Calculated properties

Task: estimate the r2SCAN meta-GGA result for Li2Al2SeS3 in C2.
Answer: net magnetic moment 0.00 μB per formula unit

Task: estimate the r2SCAN meta-GGA result for IrNiP in #216.
Answer: magnetic moment per formula unit 0.00 μB

Task: estimate the r2SCAN+rVV10 result for Pu<sub>2</sub>ScRb<sub>3</sub>S<sub>6</sub> in #12.
Answer: total magnetic moment 0.00 μB/formula unit

Task: estimate the r2SCAN+rVV10 result for Cd<sub>14</sub>GeTe<sub>16</sub> in #111.
Answer: magnetic moment 0.00 μB/formula unit

Q: What does r2SCAN meta-GGA give for Zn<sub>4</sub>Fe<sub>3</sub> in #176?
A: The total magnetic moment is 0.00 μB/formula unit.

Task: estimate the DFT-LDA result for AlCo<sub>3</sub> in #225.
Answer: magnetic moment per formula unit 3.72 μB

Q: What does HSE06 hybrid DFT give for MnTiSr<sub>2</sub>O<sub>6</sub> in #123 (remark: not the ground state)?
A: The total spin moment is 3.00 μB/formula unit.

Q: What does r2SCAN+rVV10 give for YLuTe<sub>3</sub> in #148?
A: The total magnetic moment is 0.00 μB per formula unit.

Q: What does r2SCAN+rVV10 give for Na<sub>5</sub>KO<sub>3</sub> in #166?
A: The net moment per formula unit is 0.00 μB.

Task: estimate the r2SCAN meta-GGA result for Mn<sub>2</sub>BaPSb in #107 (remark: other calculations of this phase find no net moment).
Answer: net moment 4.42 μB/formula unit

Task: estimate the DFT (PBEsol) result for L12 FePt3 in Pm-3m (remark: in its own antiferromagnetic order).
Answer: magnetic moment 0.00 μB per formula unit

Q: What does HSE06 hybrid DFT give for Ga<sub>2</sub>Ir<sub>2</sub>Gd in #139 (remark: another spin order may be lower)?
A: The total spin moment is 7.19 μB per formula unit.